Computed values

Task: estimate the r2SCAN result for KV3O8 (potassium trivanadate) (space group P2_1/m, No. 11).
Answer: magnetization M 0.0 Bohr magnetons per atom